According to r2SCAN+D3(BJ), Zn₂Hg₂CdSe₅ (R3m, #160) has a unit cell volume (hexagonal axes) of 783.2 Å³, a number of formula units Z of 3 and a volume per atom of 26.11 Å³.
At the r²SCAN level, Sc₄CB (P2/m, #10) shows a cell volume of 114.8 Å³ and a number of atoms in the cell of 6.
At the LDA level, Nb₂Ti₂CN₃ (I4/mmm, #139) shows a volume of the conventional unit cell of 158.8 Å³, a number of formula units Z of 2 and a volume per atom of 9.925 Å³.
At the PET-OMat-S (machine-learned potential) level, Cu7S5SeTe (R3m) shows a cell volume V (hexagonal axes) of 797.2 Å³, a number of formula units Z of 3 and a volume per atom of 18.98 Å³.
At the r2SCAN+rVV10 level, Be3P4 (C2221) shows a volume of the conventional unit cell (28 atoms) of 434.0 Å³.
At the r²SCAN level, SiO2 (Cc) shows a conventional cell volume (24 atoms) of 361.3 Å³ and a volume per atom of 15.05 Å³.
According to GGA-PBEsol, Ag₄Nb (R-3m, #166) has a unit-cell volume (hexagonal axes) of 252.2 Å³ and a number of atoms in the cell of 15.
At the HISS level, Mg2Hf2Pd (I4/mmm) shows a cell volume V of 205.1 Å³ and a number of formula units Z of 2.
At the r2SCAN+U level, V₄MgO₁₀ (P-1, #2) shows a unit cell volume (15 atoms) of 208.7 Å³ and a volume per atom of 13.91 Å³.
According to r²SCAN, AlIn₃LiGeSb₃ (Pmn2₁, #31) has a unit-cell volume of 518.4 Å³ and a number of atoms in the cell of 18.
According to r2SCAN+rVV10, CrTe₂I (Cmcm, #63) has a cell volume (Z = 4) of 507.4 Å³ and a volume per atom of 31.71 Å³.
At the GGA-PBEsol level, Mo₂GeSi₃ (Amm2, #38) shows a cell volume of 164.1 Å³, a number of atoms in the cell of 12 and a volume per atom of 13.68 Å³.